Calculated properties

| compound | symmetry | method | result |
|---|---|---|---|
| YFe2SiC | Cmcm | r2SCAN | distance between the nearest iron and carbon atoms 1.82 Å; distance between the nearest iron and silicon atoms 2.38 Å; distance between the nearest yttrium and carbon atoms 2.56 Å |
| Na<sub>3</sub>Cs<sub>2</sub>Cl<sub>5</sub> | Immm, no. 71 | r²SCAN+rVV10 | distance between the nearest sodium and chlorine atoms 2.68 Å; distance between the nearest cesium and chlorine atoms 3.52 Å |
| PbSrNa<sub>2</sub>F<sub>6</sub> | R3, no. 146 | r2SCAN | distance between the nearest sodium and fluorine atoms 2.22 Å; distance between the nearest lead and fluorine atoms 2.43 Å; distance between the nearest strontium and fluorine atoms 2.43 Å |
| Rb2Pb2Ge2O7 | P-3m1 | r2SCAN | distance between the nearest germanium and oxygen atoms 1.75 Å; distance between the nearest lead and oxygen atoms 2.20 Å; distance between the nearest rubidium and oxygen atoms 2.99 Å |
| Rh<sub>3</sub>Tl<sub>2</sub>LiF<sub>12</sub> | R-3m, no. 166 | r2SCAN | distance between the nearest rhodium and fluorine atoms 1.96 Å; distance between the nearest lithium and fluorine atoms 2.01 Å; distance between the nearest thallium and fluorine atoms 2.81 Å |
| C4H6O4 | P21/c | r²SCAN+rVV10 | distance between the nearest hydrogen and oxygen atoms 1.01 Å; distance between the nearest carbon and hydrogen atoms 1.09 Å; distance between the nearest carbon and oxygen atoms 1.23 Å |
| Gd<sub>4</sub>Ba<sub>3</sub>O<sub>9</sub> | R32, no. 155 | r2SCAN | distance between the nearest gadolinium and oxygen atoms 2.24 Å; distance between the nearest barium and oxygen atoms 2.63 Å |
| perovskite NiEuO<sub>3</sub> | Pnma, no. 62 | r²SCAN+U | distance between the nearest nickel and oxygen atoms 1.94 Å; distance between the nearest europium and oxygen atoms 2.32 Å |
| Sc6Ge2Te3Se | C2/m | r2SCAN | distance between the nearest scandium and germanium atoms 2.66 Å; distance between the nearest scandium and selenium atoms 2.77 Å; distance between the nearest scandium and tellurium atoms 2.95 Å |
| Ag<sub>2</sub>SeS<sub>3</sub> | Cc, no. 9 | r2SCAN | distance between the nearest selenium and sulfur atoms 2.18 Å; distance between the nearest silver and sulfur atoms 2.51 Å |
| YbSbI<sub>6</sub> | C2, no. 5 | r²SCAN+rVV10 | distance between the nearest antimony and iodine atoms 3.00 Å; distance between the nearest ytterbium and iodine atoms 3.01 Å |
| RhCoCa<sub>2</sub>O<sub>6</sub> | P-1, no. 2 | r2SCAN | distance between the nearest cobalt and oxygen atoms 1.89 Å; distance between the nearest rhodium and oxygen atoms 1.97 Å; distance between the nearest calcium and oxygen atoms 2.26 Å |
| Rh4IrPt5 | P-1 | r2SCAN | distance between the nearest rhodium and platinum atoms 2.70 Å; NN Rh–Rh separation 2.70 Å; distance between the nearest iridium and platinum atoms 2.71 Å; NN Pt–Pt separation 2.73 Å |
| Sn<sub>2</sub>P<sub>2</sub>O<sub>7</sub> | P-1, no. 2 | r²SCAN+rVV10 | distance between the nearest phosphorus and oxygen atoms 1.51 Å; distance between the nearest tin and oxygen atoms 2.11 Å |
| PuTlGeO<sub>5</sub> | P-1, no. 2 | r2SCAN | distance between the nearest germanium and oxygen atoms 1.75 Å; distance between the nearest plutonium and oxygen atoms 2.03 Å; distance between the nearest thallium and oxygen atoms 2.76 Å |
| GaNa<sub>3</sub>Se<sub>3</sub> | P2<sub>1</sub>/c, no. 14 | r²SCAN+rVV10 | distance between the nearest gallium and selenium atoms 2.36 Å; distance between the nearest sodium and selenium atoms 2.86 Å |
| TmRh4B4 | P42/nmc, No. 137 | r2SCAN | NN B–B separation 1.80 Å; distance between the nearest rhodium and boron atoms 2.19 Å; distance between the nearest thulium and rhodium atoms 2.92 Å |
| SnK<sub>4</sub>SiSe<sub>6</sub> | P1, no. 1 | r²SCAN+rVV10 | distance between the nearest silicon and selenium atoms 2.23 Å; distance between the nearest tin and selenium atoms 2.46 Å; distance between the nearest potassium and selenium atoms 3.23 Å |
| RbY(TeO3)2 | Pnma | r2SCAN | distance between the nearest tellurium and oxygen atoms 1.86 Å; distance between the nearest yttrium and oxygen atoms 2.24 Å; distance between the nearest rubidium and oxygen atoms 2.95 Å |
| PbSrSe<sub>2</sub> | P4/mmm, no. 123 | r²SCAN+rVV10 | distance between the nearest lead and selenium atoms 3.09 Å; distance between the nearest strontium and selenium atoms 3.09 Å |
| Rb3TlW2S8 | P-3m1 | r²SCAN+rVV10 | distance between the nearest tungsten and sulfur atoms 2.16 Å; distance between the nearest thallium and sulfur atoms 2.99 Å; distance between the nearest rubidium and sulfur atoms 3.28 Å |
| GaIrTiMg | F-43m, no. 216 | r2SCAN | distance between the nearest magnesium and gallium atoms 2.71 Å; distance between the nearest magnesium and iridium atoms 2.71 Å; distance between the nearest titanium and iridium atoms 2.71 Å |
| Au<sub>2</sub>RhY | I-4m2, no. 119 | r2SCAN | distance between the nearest rhodium and gold atoms 2.95 Å; distance between the nearest yttrium and gold atoms 2.95 Å; distance between the nearest yttrium and rhodium atoms 2.95 Å |
| Pd<sub>2</sub>Ca<sub>3</sub> | R-3, no. 148 | r2SCAN | NN Pd–Pd separation 2.85 Å; distance between the nearest calcium and palladium atoms 2.92 Å |
| Na3VO2(HIO6)·5H2O | P-1 | r²SCAN+rVV10 | distance between the nearest hydrogen and oxygen atoms 0.97 Å; distance between the nearest vanadium and oxygen atoms 1.62 Å; distance between the nearest iodine and oxygen atoms 1.81 Å; distance between the nearest sodium and oxygen atoms 2.28 Å |
| HfTaMn2 | P4/mmm | r2SCAN | distance between the nearest tantalum and manganese atoms 2.64 Å; distance between the nearest hafnium and manganese atoms 2.72 Å |
| KCdZn<sub>2</sub>B<sub>2</sub>O<sub>6</sub>F | P-31c, no. 163 | r2SCAN | distance between the nearest boron and oxygen atoms 1.38 Å; distance between the nearest zinc and oxygen atoms 1.92 Å; distance between the nearest zinc and fluorine atoms 2.01 Å; distance between the nearest cadmium and oxygen atoms 2.30 Å; distance between the nearest potassium and fluorine atoms 2.90 Å |
| SnGeTe<sub>2</sub> | Pm, no. 6 | r²SCAN+rVV10 | distance between the nearest germanium and tellurium atoms 2.81 Å; distance between the nearest tin and tellurium atoms 3.03 Å |
| Au<sub>3</sub>Ca<sub>4</sub> | R-3m, no. 166 | r2SCAN | distance between the nearest calcium and gold atoms 3.09 Å |
| Mg<sub>4</sub>Ca | Immm, no. 71 | r2SCAN | NN Mg–Mg separation 3.01 Å; distance between the nearest calcium and magnesium atoms 3.47 Å |
| Dy2TiO5 | Pnma | r2SCAN | distance between the nearest titanium and oxygen atoms 1.77 Å; distance between the nearest dysprosium and oxygen atoms 2.27 Å |
| LiAgPb2Br6 | R3 | r²SCAN+rVV10 | distance between the nearest lithium and bromine atoms 2.68 Å; distance between the nearest silver and bromine atoms 2.80 Å; distance between the nearest lead and bromine atoms 3.01 Å |